Computed values

formula  space group  functional  result  experimental value
MnNi5Te  P4/mmm  r²SCAN  manganese site moment 3.66 Bohr magnetons  -
Ca2GaTcO6 (calcium gallium technetium oxide)  P2_1/c, #14  r²SCAN  technetium site moment 1.13 Bohr magnetons  -
KNpH2F8  P-1, #2  r2SCAN+rVV10  neptunium site moment 1.75 Bohr magnetons  -
intermetallic TaMnFeAl  F-43m, #216  r²SCAN  tantalum site moment -0.57 Bohr magnetons; manganese site moment 3.32 Bohr magnetons; iron site moment 2.54 Bohr magnetons; aluminum site moment -0.04 Bohr magnetons  -
RbSrPuBr6  P-31c  r2SCAN+U  plutonium site moment 4.81 Bohr magnetons  -
intermetallic Hf3Mn2Ir  P4/mmm, #123  r²SCAN  manganese site moment 0.63 Bohr magnetons; iridium site moment -0.03 Bohr magnetons  -
Sr4InN  Cmcm  r2SCAN+rVV10  indium site moment -0.17 Bohr magnetons  -
intermetallic La2ScGa2  C2/m, #12  r²SCAN  scandium site moment -0.05 Bohr magnetons  -
RbVP2O7 (rubidium vanadium(III) pyrophosphate)  P2_1/c, #14  r2SCAN+U  vanadium site moment 1.54 Bohr magnetons  -
Co2MnGa  P4/mmm  r²SCAN  cobalt site moment 0.84 Bohr magnetons; manganese site moment 3.07 Bohr magnetons; gallium site moment -0.08 Bohr magnetons  Co2MnGa (L2_1, Fm-3m): ordered moment = 0.5 μB (for Co); Co2MnGa (L21, Fm-3m): ordered moment = 3 μB (for Mn)
C24H32N6NiO12  P-1, #2  r2SCAN+rVV10  nickel site moment 1.63 Bohr magnetons  -
Sr2ZnSbO6  I4/m  r²SCAN  zinc site moment 0.09 Bohr magnetons  -
intermetallic Ti2NbFe9  R-3m, #166  r²SCAN  titanium site moment -1.06 Bohr magnetons; niobium site moment -0.71 Bohr magnetons  -
Cs2Cu3CrF12 (cesium copper chromium fluoride)  R-3m, #166  r2SCAN+U  chromium site moment 1.67 Bohr magnetons  -
Sr2ZnFeO6 (strontium zinc iron oxide)  Fm-3m, #225  r2SCAN+U  iron site moment 2.67 Bohr magnetons; oxygen site moment 0.16 Bohr magnetons  -
CaVNiP2 (calcium vanadium nickel phosphide)  I-4m2, #119  r²SCAN  vanadium site moment 1.13 Bohr magnetons; nickel site moment -0.16 Bohr magnetons; phosphorus site moment -0.07 Bohr magnetons  -
Ba3CeU2O9 (barium cerium uranium oxide)  P3m1, #156  r2SCAN+U  cerium site moment -0.92 Bohr magnetons  -
Li2Tl3NpF9 (lithium thallium neptunium fluoride)  P-3m1, #164  r²SCAN  neptunium site moment 2.57 Bohr magnetons  -
Rb2KNpO4 (rubidium potassium neptunium oxide)  C2/m, #12  r²SCAN  neptunium site moment 1.74 Bohr magnetons  -
intermetallic Y6PdBi2  P-62m, #189  r2SCAN+rVV10  palladium site moment 0.10 Bohr magnetons; bismuth site moment -0.03 Bohr magnetons  -
Na4MnCr3Se8 (sodium manganese chromium selenide)  R-3m, #166  r²SCAN  manganese site moment 4.01 Bohr magnetons; chromium site moment 2.96 Bohr magnetons  -
TiTaMn2Rh2Al2  P-4m2, #115  r²SCAN  titanium site moment -0.06 Bohr magnetons  -
LiPuAsO  P4/nmm, #129  r²SCAN  plutonium site moment 3.87 Bohr magnetons; arsenic site moment -0.18 Bohr magnetons; oxygen site moment -0.06 Bohr magnetons  -
NaScVBr6 (sodium scandium vanadium bromide)  P-31c, #163  r2SCAN+U+rVV10  vanadium site moment 2.58 Bohr magnetons  -